Simulation summary

TlScS2 in P63/mmc, at 300 K | r²SCAN | median mean free path Λ of thermal energy carriers: 5.1 nm | median heat-carrier speed: 2.5 km/s | median heat-carrier lifetime: 1.9 ps
Ta₂CaO₆ in C2/m, for T = 300 K | r²SCAN | median mean free path Λ of thermal energy carriers: 32 nm | median heat-carrier speed: 2.6 km/s | median heat-carrier lifetime: 12 ps
InSrAs in Pnma, for T = 300 K | r2SCAN+rVV10 | median mean free path Λ of thermal energy carriers: 17 nm | median heat-carrier speed: 2.0 km/s | median heat-carrier lifetime: 7.5 ps
InB5O8(OH)2 in C2, at 600 K | r²SCAN | median mean free path Λ of thermal energy carriers: 31 nm | median heat-carrier speed: 4.5 km/s | median heat-carrier lifetime: 6.3 ps
MnAl2Se2S2 in C2, at 300 K | r²SCAN | median mean free path Λ of thermal energy carriers: 120 nm | median heat-carrier speed: 2.5 km/s | median heat-carrier lifetime: 41 ps
AlFeCoO₄ in P4₁22, for T = 300 K | r2SCAN+U | median mean free path Λ of thermal energy carriers: 170 nm | median heat-carrier speed: 4.3 km/s | median heat-carrier lifetime: 27 ps
Cu2Cr3GeS8 in R-3m, at 600 K | r²SCAN | median mean free path Λ of thermal energy carriers: 92 nm | median heat-carrier speed: 3.1 km/s | median heat-carrier lifetime: 21 ps
Al₅AuTe₈ in P4̄2m, for T = 300 K | r2SCAN+rVV10 | median mean free path Λ of thermal energy carriers: 9.2 nm | median heat-carrier speed: 1.3 km/s | median heat-carrier lifetime: 7.8 ps
ordered BaAgSb₀.₅P₀.₅ in P6̄m2, for T = 300 K | r2SCAN+rVV10 (remark: These force constants put the top of the spectrum at 240 cm⁻¹, where frozen waves give 228, so the fit is doubtful) | median mean free path Λ of thermal energy carriers: 19 nm | median heat-carrier speed: 1.8 km/s | median heat-carrier lifetime: 10 ps
V₃TiO₈ in P1, for T = 600 K | r2SCAN+U | median mean free path Λ of thermal energy carriers: 13 nm | median heat-carrier speed: 3.7 km/s | median heat-carrier lifetime: 3.2 ps
CdCuAgSiTe₄ in I4̄, for T = 300 K | r2SCAN+rVV10 | median mean free path Λ of thermal energy carriers: 74 nm | median heat-carrier speed: 1.7 km/s | median heat-carrier lifetime: 42 ps
FeLuBa₂O₆ in Fm3̄m, for T = 600 K | r2SCAN+U | median mean free path Λ of thermal energy carriers: 25 nm | median heat-carrier speed: 2.9 km/s | median heat-carrier lifetime: 7.0 ps
Al₂Te₅ in C2/m, for T = 600 K | r2SCAN+rVV10 | median mean free path Λ of thermal energy carriers: 9.8 nm | median heat-carrier speed: 1.5 km/s | median heat-carrier lifetime: 7.2 ps
HfSe₂ in R3̄m, for T = 600 K | r2SCAN+rVV10 | median mean free path Λ of thermal energy carriers: 40 nm | median heat-carrier speed: 2.5 km/s | median heat-carrier lifetime: 12 ps
UPa₃Cs₄S₁₂ in Im3̄m, for T = 600 K | r2SCAN+rVV10 | median mean free path Λ of thermal energy carriers: 6.8 nm | median heat-carrier speed: 2.4 km/s | median heat-carrier lifetime: 2.8 ps
SnS₂ in R3̄m, for T = 300 K | r2SCAN+rVV10 | median mean free path Λ of thermal energy carriers: 52 nm | median heat-carrier speed: 3.0 km/s | median heat-carrier lifetime: 15 ps